First-principles data

Calculations on Nd substituting for Ge in gamma-Ge3N4 (Fd-3m) (8a site at x = 0.12, y = 0.12, z = 0.12, in equilibrium with the competing phases the host would decompose into) with r2SCAN with HSE06 band edges yield a formation energy with Fermi level at valence band top (charge +2) of 4.48 eV and a formation energy with Fermi level at valence band top (charge -1) of 6.30 eV.
With r2SCAN meta-GGA, we obtain for ScMgZr2 (P4mm) a permittivity at 633 nm (ε1) of -6.5 and a permittivity at 633 nm (ε2) of 21.
Calculations on BaMgIn (Imm2) with r2SCAN meta-GGA yield a states at the Fermi level of 0.54 per eV per atom.
Calculations on EuMnSbF (P4/nmm) with r2SCAN meta-GGA yield a field gradient Vzz (F) of -0.49 ×10²¹ V/m² and a field gradient's asymmetry (F) of 0.14.
Calculations on SrGa₂Te₄ (Cccm) with r2SCAN and r2SCAN+rVV10 yield a static permittivity of 12.2.
With r2SCAN meta-GGA, we obtain for orthorhombic In₂Mo₃O₁₂ a mean Bader charge (In) of 2.14 e, a mean Bader charge (Mo) of 2.78 e and a mean Bader charge (O) of -1.05 e.
With HSE06 hybrid DFT, we obtain for TiAuGa (F-43m) a theoretical band gap of 0.97 eV.
With r2SCAN meta-GGA, we obtain for La₂Ni₃PdSn₄ (P-4m2) a states at the Fermi level of 0.60 per eV per atom.